1. orthorhombic BiPbRh (space group Fmmm): r2SCAN total spin moment per formula unit 0.00 μB
2. tetragonal Ag₂S₄SiSr (space group I4̄2m): r2SCAN magnetic moment 0.00 μB/formula unit
3. Bi2Ge3Te6 (space group R3m): r2SCAN+rVV10 total magnetic moment per formula unit 0.00 μB
4. cubic GaMn (space group Pm3̄m): HSE06 (remark: another spin order may be lower) net magnetic moment 4.14 μB/formula unit
5. rhombohedral AlCuMo₂N₄ (space group R3̄m): r2SCAN total spin moment per formula unit 0.00 μB
6. Sr3Ru2SnO9 (space group P4/mmm): LDA total magnetic moment per formula unit 0.00 μB
7. Ca3GaAs3 (space group Pnma): r2SCANh total magnetization 0.00 μB per formula unit
8. tetragonal Cs₂O₄U (space group I4/mmm): r2SCAN+rVV10 magnetic moment 0.00 μB per formula unit
9. tetragonal Bi₂MnSr (space group P4/nmm): SCAN net moment 0.00 μB/formula unit
10. LiSr2Cu3Se4 (space group Pmn21): r2SCAN+rVV10 net moment 0.00 μB/formula unit
11. hexagonal AgBiCa (space group P6₃/mmc): r2SCAN+rVV10 net moment 0.00 μB/formula unit
12. tetragonal CdPd₁₂Ti₃ (space group P4/mmm): BEEF-vdW total spin moment 0.00 μB per formula unit